compound, space group, case, theory, remark, result
rock-salt TiC, Fm-3m, dilute O solute on C's site, DFT (r2SCAN), -, heat of solution at saturation -0.30 eV; change of volume -0.8 Å³ per solute atom
Na2DySbTe4, P2/m, -, r2SCAN+rVV10 shifted to the HSE06 gap, 4f levels left out, theoretical onset above band gap 0.48 eV; onset of direct absorption at 10 per μm 2.17 eV; direct absorption at 589 nm 5.5 per μm; efficiency of an ideal solar cell 0.5 μm thick by direct absorption 18.8 %
FeSe2(010)/CaPdF6(11-20), -, -, r2SCAN+rVV10, -, work of separation 1.52 J/m²; shortest distance across 1.89 Å; interface dipole -2.23 eV
LiCuCrF6, C2/c, -, r2SCAN+U, -, electron effective mass 5.80 electron masses
ordered Sn2Ge2H3Cl5, P-1, -, rVV10, -, shear modulus (Hill average) 5.14 GPa; Young's modulus (Hill average) 13.45 GPa; Poisson's ratio (Hill average) 0.309
Ag2ZnGeTe4, I-42m, -, DFT (LDA), -, density of states within about 0.2 eV of the Fermi level 0.138 states/eV per atom
monoclinic hafnium(IV) oxide, -, complex of an indium-for-hafnium substitution and a silicon-for-hafnium substitution (InHf–SiHf), PBE0, the host may rearrange around In_Hf–Si_Hf(+1), binding energy (positive if they attract) (In_Hf(0) + Si_Hf(+1) → In_Hf–Si_Hf(+1)) 0.64 eV
Cd2Fe2O7, Fd-3m, -, r2SCAN+U, -, "electrons per atom (filled shells, Cd 4d) 9.9; band centre from the valence band top (filled shells, Cd 4d) -6.26 eV; electrons per atom (filled shells, Fe 3d) 5.6; band centre from the valence band top (filled shells, Fe 3d) -5.97 eV; electrons per atom (filled shells, O 2p) 5.0; band centre from the valence band top (filled shells, O 2p) -2.99 eV"
ordered Cd0.5Zn0.5O, Pmn21, -, DFT (r2SCAN), -, elastic constant (C44) 46.3 GPa; elastic constant (C55) 40.8 GPa; elastic constant (C66) 13.1 GPa
NaRhSe2, R3m, -, DFT (PBEsol), -, lowest optical phonon at the zone centre (negative if imaginary) 107.8 cm⁻¹
ordered Mg0.75Hg0.25Te, I-42m, -, DFT (r2SCAN), -, formation energy -0.84 eV per atom
Ca2NiPt3Sb4, P-4m2, -, DFT (r2SCAN), -, wavelength (dip in reflectance) 510 nm; reflectance (dip in reflectance) 37 %
orthorhombic aluminium molybdate, -, "oxygen monovacancy (VO), 8d site (0.24, 0.18, 0.49), growth conditions most favorable to the defect", r2SCAN with HSE06 band edges, -, formation energy with Fermi level in mid gap 1.70 eV
Co2Rh9Pt, P4/mmm, -, DFT (r2SCAN), -, nearest neighbours (Co–Rh) 2.63 Å; nearest neighbours (Rh–Rh) 2.64 Å; nearest neighbours (Rh–Pt) 2.68 Å
C2H6O6, P21/c, external pressure of 3 GPa, rVV10, doubtful, hole mass (harmonic mean over directions) 1.620 m_e
Ca2NiZn4Ga3, P-4m2, -, DFT (r2SCAN), -, width of hyperbolic range 0.00 eV; mean interband ε2 from 800 to 2500 nm 40
TaRuRh2, P4/mmm, -, hybrid DFT (HSE06), without LO-TO splitting, highest zone-center phonon 230 cm⁻¹
MgSc2HfO6, R3, -, DFT (r2SCAN), -, largest shear thickness coupling k2 0.2 %; largest clamped film e31f 0.28 C/m²; largest harvesting figure 0.55 GPa
Fe2Co4GaSi, R-3m, -, DFT (r2SCAN), -, absorption of a small sphere in water (400 to 700 nm) 13 μm²/μm³; absorption of a small sphere in water (700 to 1350 nm) 7.4 μm²/μm³
K2Hg2Br5, C2/m, -, r2SCAN+rVV10, -, field gradient Vzz (K) 0.82 ×10²¹ V/m²; field gradient's asymmetry (K) 0.77; quadrupole coupling size (K) 1.19 MHz; highest NQR line (K) 0.653 MHz
amorphous B48C37H15 at 2.484 g/cm³, -, -, r2SCAN+rVV10, a learned potential made the glass; the glass is under strong stress, Cahill-Pohl minimum thermal conductivity at 300 K 2.0 W/(m K); Cahill-Pohl minimum thermal conductivity at high temperature 4.5 W/(m K); longitudinal speed of sound 13.0 km/s; transverse speed of sound 7.64 km/s
zinc telluride (ZnTe), F-43m, complex of a nitrogen-for-tellurium substitution and a tellurium monovacancy (NTe–VTe), hybrid DFT (HSE06), N_Te–v_Te can rearrange into a lower defect, net spin moment (charge +1) 0 μB
ordered Cd0.75Hg0.25SbAs0.75P0.25, R3m, -, hybrid DFT (HSE06), -, density of states within about 0.4 eV of the Fermi level 0.341 states/eV per atom; energy of mixing from Cd3HgSb4As4 and Cd3HgSb4P4 in the R3m structure 3.571 meV/atom
ordered CaZr0.5Ti0.5SiO5, P-1, hydrogen interstitial defect (H_i), r2SCAN with HSE06 band edges, further charges may be stable, emission width at 300 K (hole capture at charge 0) 0.72 eV